Computed values

With r2SCAN+rVV10, we obtain for AlNSeBr3 (P21/c) a unit cell volume (24 atoms) of 663.4 Å³.

With PBEsol, we obtain for NiCd₆ (R3̄m, no. 166) a unit cell volume (hexagonal axes) of 393.7 Å³ and a number of formula units Z of 3.

Calculations on CuIn₃Si₂ (Cmcm, no. 63) with r2SCAN yield a unit cell volume (144 atoms) of 3116 Å³.

Calculations on IrGa2 (P-62m) with SG4 yield a unit cell volume of 131.9 Å³, a number of formula units Z of 3 and a volume per atom of 14.65 Å³.